Simulation summary

r2SCAN+rVV10 run on Tl2CaUSe4 in P2/m finished: hole mass (along b) = 0.71 m_e, hole mass (at 3° from the normal to the bc plane) = 5.5 m_e, hole mass (at 3° from c) = 25 m_e
MACE-MPA-0 (machine-learned potential) run on TaFe2Pt in I-4m2 finished: lowest optical phonon at the zone centre (negative if imaginary) = 120.7 cm⁻¹
r2SCAN+rVV10 with HSE06 band edges run on Zn2TeSe in Cm, Te monovacancy (V_Te), 2a site (0.68, 0, 0.54), most favorable growth conditions for the defect (remark: further charges may be stable) finished: formation energy with Fermi level in mid gap = 2.50 eV
r2SCAN+rVV10 run on K3PbMg2Cl9 in P-3m1 finished: nearest neighbours (Mg–Cl) = 2.44 Å, nearest neighbours (Pb–Cl) = 2.81 Å, nearest neighbours (K–Cl) = 3.32 Å
r2SCAN+rVV10 run on Na(110) on a CuS2(110) substrate, coincidence cell 3 finished: work of separation = 2.47 J/m², shortest distance across = 2.59 Å, contact potential = -2.44 eV
vdW-DF-C09 run on BaPd2Al3 in P6/mmm, Cu on the Pd site (Cu_Pd), substituted fraction x = 1/12 (remark: doubtful: it includes the strain energy of another functional's geometry) finished: substitution energy = 1.1 eV
PBEsol with spin–orbit coupling run on HfGeS in P4/nmm finished: resistivity at 300 K (a) = 16 μΩ cm, resistivity at 300 K (c) = 120 μΩ cm
r2SCAN+U run on LaAcCr2O8 in I-4m2 finished: electron density of states mass = 9.3 m_e, effective density of conduction states at 300 K = 7.1e+20 per cm³, distance to the next conduction band of its spin = 0.80 eV, distance to the conduction bottom of the other spin = 0.01 eV, hole mass = 4.4 m_e, hole density of states mass = 2.6 m_e